Computed values

With DFT (r2SCAN), we obtain for the Si-on-Si0.75Ge0.25(001) heterojunction with As incorporated on an interfacial Ge or Si lattice site (0.83×10¹⁴ per cm²) (remark: the alloy is an ordered stand-in) a dopant energy at the interface relative to that in bulk Si0.75Ge0.25 of 0.00 eV and an impurity energy at the interface relative to the Si interior of 0.01 eV.
Calculations on Mg replacing Al or Ga at the interface of Al0.25Ga0.75As grown on GaAs(001) (0.78×10¹⁴ per cm²) with DFT (r2SCAN) yield a dopant energy at the interface relative to that in bulk GaAs of 0.00 eV and a dopant energy at the interface relative to that in bulk Al0.25Ga0.75As of -0.03 eV.
With DFT (r2SCAN), we obtain for Sc replacing Ga or In at the interface of In0.25Ga0.75N grown on GaN(0001) (0.95×10¹⁴ per cm²) (remark: a nearly equal site gives another shift) a dopant energy at the interface relative to that in bulk GaN of -0.01 eV, a dopant energy at the interface relative to that in bulk In0.25Ga0.75N of -0.03 eV and a change in band lineup (In0.25Ga0.75N minus GaN) of 0.03 eV.
Calculations on In replacing Al or Ga at the interface of Al0.25Ga0.75N grown on GaN(0001) (0.71×10¹⁴ per cm²) with DFT (r2SCAN) yield a dopant energy at the interface relative to that in bulk GaN of -0.06 eV, a dopant energy at the interface relative to that in bulk Al0.25Ga0.75N of 0.02 eV and a change in band lineup (Al0.25Ga0.75N minus GaN) of -0.03 eV.